Compound; Space group; Case; Functional; Remark; Result
Sr2BaAl; P4mm; lattice fixed to that of Sr2CaAl; GGA-PBEsol; -; lowest optical phonon at the zone centre (negative if imaginary) 58.08 cm⁻¹
Ga3AsTe2Se; Cm; -; r2SCAN+rVV10; -; theoretical band gap 0.9 eV
YCuSb2; P4/nmm; -; PBEsol with spin–orbit coupling; -; highest phonon energy 24 meV
ScPd8Ag2; C2/m; -; r²SCAN; -; "field gradient Vzz (Sc) 0.36 ×10²¹ V/m²; field gradient's asymmetry (Sc) 0.02; quadrupole coupling size (Sc) 1.92 MHz; highest NQR line (Sc) 0.412 MHz; field gradient Vzz (Ag) -0.93 ×10²¹ V/m²; field gradient's asymmetry (Ag) 0.37"
LaRhSi; P213; (001) surface, film thickness 6.3 Å; HSE12s+SOC; doubtful: it includes the strain energy of another functional's geometry; surface energy 1.4 J/m2
SrCuSbTe3; P21/m; conduction-band electrons; HSE06 with spin–orbit coupling; -; "highest power factor over relaxation time (300 K) 4.4 ×10¹⁰ W/(m K² s); highest power factor over relaxation time (600 K) 10 ×10¹⁰ W/(m K² s); highest power factor over relaxation time (900 K) 16 ×10¹⁰ W/(m K² s)"
Cu4InGe; F-43m; -; r²SCAN; metallic, and in good metals electrons carry most of the heat; "bulk over shear modulus 3.02; longitudinal sound speed 4.45 km/s; transverse sound speed 2.13 km/s; mean sound speed 2.40 km/s; Debye temperature 295 K; minimum lattice thermal conductivity 0.83 W/(m K)"
MnTaO4; C2/m; -; r2SCAN+U; -; "shear modulus 65.5 GPa; Young's modulus 175 GPa; Poisson ratio 0.33; density 6.48 g/cm³; hydrostatic bulk modulus 172 GPa; universal anisotropy index 1.2"